Computed values

DFT (r2SCAN) run on Fe6Al3InSi6 [No. 1] (remark: doubtful) finished: harmonic average of the effective mass of holes over crystal directions = 0.566 m_e
DFT (r2SCAN) run on Sn2Ge3S2Se3 [No. 160] (remark: without LO-TO splitting) finished: highest-frequency Γ mode without LO–TO splitting = 260 cm^-1
Ziman's formula (on r²SCAN's electron-phonon coupling, with PBEsol's spin-orbit correction) run on PdPtBe4 [No. 31], spin-orbit: if heavy finished: phonon-limited TCR at room temperature = 0.412 % per K
DFT (r2SCAN) run on VTc2Se4 [No. 1] finished: Fermi-level DOS projected onto V 3d orbitals (per eV per V atom) = 0.33, Fermi-level DOS projected onto Tc 4d orbitals (per eV per Tc atom) = 0.047, Fermi-level DOS projected onto Se 4p orbitals (per eV per Se atom) = 0.031
hybrid DFT (HSE06) run on potassium metatitanate [No. 63], Ga replacing Ti finished: charge-state transition level (0/+) referenced to the VBM = 1.18 eV, charge-state transition level (0/+) under the CBM = 4.01 eV, charge-state transition level (-/0) referenced to the VBM = 1.34 eV, charge-state transition level (-/0) under the CBM = 3.85 eV
DFT (r2SCAN) run on TaNb4Se2S2 [C2/m] finished: interband contribution to ε2 at 0.5 eV = 71, interband contribution to ε2 at 0.75 eV = 50, interband contribution to ε2 at 1 eV = 35, interband contribution to ε2 at 1.25 eV = 23, interband contribution to ε2 at 1.5 eV = 18, interband contribution to ε2 at 2 eV = 20
r²SCAN+rVV10 run on Fe3Zn3As4 [No. 115] finished: formation energy = -0.05 eV atom⁻¹
r²SCAN+rVV10 run on Rb2Pt3S4 [Fmmm], at 600 K finished: phonon frequency below which 50% of the heat is carried = 49 cm^-1, phonon frequency below which 90% of the heat is carried = 158 cm^-1
DFT (r2SCAN) run on La6FeRu [No. 11] finished: formation energy = -0.05 eV atom⁻¹
hybrid DFT (HSE06) run on diamond cubic Si [Fd-3m], S on Si's site next to interstitial F finished: total magnetic moment in charge state +1 = 0 Bohr magnetons, total magnetic moment in charge state 0 = 1 Bohr magnetons
hybrid DFT (HSE06) run on R-Nb2O5 [C2/m], +2% uniaxial strain along [010] finished: theoretical Eg (direct) = 4.421 eV [expt.: unstrained Nb2O5 (orthorhombic, Pbam): band gap = 3.5 eV]
DFT (r2SCAN) run on La2RuIn8 [No. 123] finished: CIELAB lightness L* = 83, a* value = 0.00, CIELAB yellow-blue coordinate b* = 2, CIELAB chroma = 2